Calculated properties

Within PET-OMAD-S (machine-learned potential), Cs5AuP2 [R-3m] is found to have a mean atomic volume of 35.8 Å3/atom. RbDy(SO4)2 [Pnna] (at 300 K) was studied in r²SCAN, where its a-axis κ_ph within one 100 nm crystallite equals 1.7 W m⁻¹ K⁻¹, its lattice thermal conductivity κ_L of an individual 100 nm crystallite along the b axis equals 0.55 W m⁻¹ K⁻¹ and its lattice thermal conductivity κ_L of an individual 100 nm crystallite along the c axis equals 2.2 W m⁻¹ K⁻¹. Within r²SCAN+rVV10, Cs2AgSb [Cmcm] is found to have a conduction-band effective mass of 0.47 mₑ. Within r²SCAN+rVV10, the Ru(11-20)/ML phosphorene contact (remark: the sheet didn't stay whole) is found to have an unrelaxed W_sep of 6.338 J/m2, an interfacial spacing of 1.49 angstrom and a contact work function of 4.426 eV. Ti5Se4(100) (I4/m)/Cu(110) (Fm-3m), lattice match 3 was studied in r²SCAN+rVV10, where its work of separation per unit area equals 1.12 J/m2, its minimum distance across the interface d_min equals 2.25 angstrom and its CPD equals -0.973 eV. A nitrogen dopant on a sulfur site in tetragonal Mg2CdZnS4 [I-42m, tetragonal] was studied in r²SCAN with HSE06 band edges, where its zero-phonon line for electron capture in charge state 0 equals 2.35 eV, its structural relaxation energy after a defect of charge 0 captures an electron equals 0.54 eV, its avg. phonon energy (e⁻ capture at q = 0) equals 40 meV, its lower bound to the Huang-Rhys S factor for electron capture at a centre in charge state 0 equals 13.5, its classical ΔE_b for nonradiative electron capture at charge 0 equals 1.53 eV and its E_em (radiative e⁻ capture, initial charge 0) equals 1.81 eV. Within r²SCAN, tetragonal Nb2MoRh [P4/mmm, tetragonal] is found to have a density of states at the Fermi level of 0.78 per eV per atom. Within r²SCAN, SrCa4S5 [C2/m] is found to have an energy above the convex hull of 11 meV atom⁻¹, an E_coh per atom of 4.94 eV/atom and a crystallographic density D_x of 2.83 g/cm^3.